Simulation summary

N2 O1 Zr2 (space group P1) by DFT-r2SCAN (remark: signs depend on the cell's orientation) -> electrons' part of the Pockels coefficient (r22) 1.12 pm/V, electrons' part of the Pockels coefficient (r11) 1.26 pm/V, electrons' part of the Pockels coefficient (r32) -0.95 pm/V, electrons' part of the Pockels coefficient (r43) -0.93 pm/V, electrons' part of the Pockels coefficient (r31) -0.70 pm/V, electrons' part of the Pockels coefficient (r53) -0.69 pm/V
ordered Cd0.5Zn0.5S (space group Pmn2_1) by DFT-r2SCAN -> volume 22 Å³/atom